Calculated properties

Within r2SCAN, Lu2O3 (space group Pbcn) is found to have a shear modulus μ of 81 GPa and a Young's modulus of 211 GPa. In experiments on Lu2O3 (Mn2O3 type, Ia-3), the shear modulus is 69.31 GPa (polycrystal, 293 K, 96% dense, resonance). In experiments on Lu2O3 (cubic, Ia-3), the Young's modulus is 180 GPa.
C₄H₁₃Na₅O₁₆P₂ (space group C2/c) was studied in r2SCAN+rVV10, where its nearest-neighbour H–O distance equals 0.98 Å, its nearest-neighbour H–C distance equals 1.09 Å, its nearest-neighbour C–O distance equals 1.26 Å, its nearest-neighbour P–O distance equals 1.50 Å and its nearest-neighbour Na–O distance equals 2.26 Å.
Within PBEsol+DMFT, Sr2MnI6 (space group P-31m) is found to have a largest lasting magnetic moment of any d shell in the paramagnetic regime of 4.880 μB and a max. d-shell μ_inst of 4.892 μB.
Within r2SCAN+U, RbAg4Cu3F12 (space group Im-3) is found to have a magnetic moment per atom of 0.20 μ_B/atom.